Calculated properties

Task: estimate the GGA-PBEsol result for Y2Cr2O3S3 (P-4m2).
Answer: unit cell volume 157.5 Å³ and number of atoms in the cell 10

Task: estimate the r2SCAN+rVV10 result for In2SbAs (I-42d).
Answer: unit cell volume 499.8 Å³, number of formula units Z 4 and volume per atom 31.24 Å³

Task: estimate the r²SCAN result for MgSnAs2 (P3m1).
Answer: unit cell volume 110.9 Å³ and number of atoms in the cell 4

Task: estimate the PET-MAD-S 1.6 (machine-learned potential) result for VTaP2 (Pmc2_1).
Answer: unit cell volume 117.7 Å³ and number of atoms in the cell 8

Task: estimate the r²SCAN result for Nd4Al2O9 (P2_1/c).
Answer: unit cell volume (Z = 4) 906.0 Å³

Task: estimate the r2SCAN+D3(BJ) result for C8H18N2Se4 (C2/m).
Answer: unit cell volume 747.7 Å³, number of formula units Z 2 and volume per atom 11.68 Å³

Q: What does r²SCAN give for SnCu (Cmcm)?
A: The unit cell volume (8 atoms) is 145.9 Å³ and the volume per atom is 18.23 Å³.

Q: What does SevenNet-0 (machine-learned potential) give for AlGa2B2P5 (Imm2)?
A: The unit cell volume (20 atoms) is 333.6 Å³.

Task: estimate the r²SCAN result for Cs2Bi4Se7 (P21/m).
Answer: unit cell volume (Z = 2) 883.2 Å³

Q: What does HSE give for C15 YNi2?
A: The unit cell volume is 362.5 Å³ and the number of formula units Z is 8.

Q: What does r²SCAN give for MoRh (Cmmm)?
A: The unit cell volume (8 atoms) is 117.8 Å³ and the volume per atom is 14.72 Å³.

Q: What does PBEsol+D3(BJ)-ATM+SOC give for Fr2TlInBr6 (Fm-3m)?
A: The unit cell volume (40 atoms) is 1449 Å³.

Task: estimate the PBEsol+D3(BJ) result for Rb2AgAlI6 (Fm-3m).
Answer: unit cell volume (40 atoms) 1445 Å³

Q: What does r2SCAN+D3(BJ)-ATM+SOC give for Na2ScCl5 (P4/mmm)?
A: The unit cell volume (Z = 1) is 230.2 Å³.

Task: estimate the r²SCAN result for Fe4Ni15Rh (P4/mmm).
Answer: unit cell volume (Z = 1) 219.8 Å³

Q: What does DFT-LDA give for Ga2InB2P5 (Cm)?
A: The unit cell volume (20 atoms) is 335.6 Å³ and the volume per atom is 16.78 Å³.

Task: estimate the PET-OMat-S (machine-learned potential) result for Ag5NiSn2 (Pmmn).
Answer: unit cell volume (Z = 2) 292.8 Å³

Q: What does r²SCAN give for Pd2TiIn (P63/mmc)?
A: The unit cell volume is 138.2 Å³, the number of formula units Z is 2 and the volume per atom is 17.28 Å³.

Task: estimate the r2SCAN-L result for MgScPdNi (F-43m).
Answer: unit cell volume (16 atoms) 255.2 Å³ and volume per atom 15.95 Å³

Task: estimate the r²SCAN result for ZnBe2Se2S (Imm2).
Answer: unit cell volume (12 atoms) 214.8 Å³

Task: estimate the GGA-PBE result for CsK2ScV2O8 (P-3m1).
Answer: unit cell volume (14 atoms) 234.1 Å³

Task: estimate the GGA-PBEsol result for tungsten triselenide (P4/mbm).
Answer: unit cell volume 565.4 Å³ and number of formula units Z 4

Task: estimate the r²SCAN result for TaV2W2Si10 (P6_222).
Answer: unit cell volume 596.7 Å³, number of formula units Z 3 and volume per atom 13.26 Å³

Q: What does GGA-PBEsol give for NbV3Mo2Si2 (Pmm2)?
A: The unit cell volume (8 atoms) is 110.4 Å³ and the volume per atom is 13.80 Å³.

Q: What does SevenNet-l3i5 (machine-learned potential) give for ordered CdTe0.25Se0.75 (P-43m)?
A: The unit cell volume is 251.2 Å³ and the number of atoms in the cell is 8.

Task: estimate the r²SCAN result for VRh2Au2 (I4/mmm).
Answer: unit cell volume (Z = 2) 152.1 Å³

Task: estimate the GGA-PBEsol result for Sr2Pt2SiGe5 (Amm2).
Answer: unit cell volume 397.5 Å³ and number of formula units Z 2

Task: estimate the GFN1-xTB (tight binding) result for Ga5AlPAs5 (P3m1).
Answer: unit cell volume (12 atoms) 280.6 Å³

Q: What does HSE give for BaSiTe3 (P-1)?
A: The unit cell volume (Z = 2) is 379.3 Å³ and the volume per atom is 37.93 Å³.

Q: What does GGA-PBEsol give for CaPbO2 (Pmma)?
A: The unit cell volume is 127.2 Å³ and the number of formula units Z is 2.

Q: What does r²SCAN give for Fe4Pd3Pt2 (C2/m)?
A: The unit cell volume is 251.3 Å³ and the number of atoms in the cell is 18.

Task: estimate the PET-OMat-S (machine-learned potential) result for PdNi3 (Cmmm).
Answer: unit cell volume (8 atoms) 96.39 Å³